| Formula | Space group | Theory | Remark | M_tot [μB per formula unit] |
|---|---|---|---|---|
| CrTi3MoN5 | I4mm | DFT-HSE06 | not the ground state | 2.84 |
| GeAsTe | R3m | DFT-r2SCAN | - | 0.00 |
| NbCoIrZn | F-43m | DFT-r2SCAN | - | 0.00 |
| Ca3VO4 | R-3m | r2SCAN+U | - | 0.00 |
| Cs3ZnICl4 | I4/mcm | r2SCAN+rVV10 | - | 0.00 |
| Li16Cu5Al11 | F-43m | DFT-PBEsol | - | 0.00 |
| Ta3Fe7NiPt | P3m1 | DFT-r2SCAN | - | 0.00 |
| Rh3IrPt12 | P4/mmm | DFT-r2SCAN | - | 0.00 |
| Fe3Co5 | Pmm2 | PW91 | another spin order may be lower | 15.72 |
| PbSbTe3 | R3m | r2SCAN+rVV10 | - | 0.00 |
| Ba2CaPd3O6 | Fmmm | DFT-r2SCAN | - | 0.00 |
| CaNi9Al9 | R3m | DFT-r2SCAN | - | 0.00 |
| Ra4AuHg2Tl | R-3m | DFT-r2SCAN | - | 0.00 |
| YTh2Fe | Cmcm | DFT (LDA) | - | 0.00 |
| Fe14AlGe | Pm-3m | DFT-r2SCAN | - | 36.02 |
| Sr2RuN2 | I4/mmm | DFT-r2SCAN | - | 0.00 |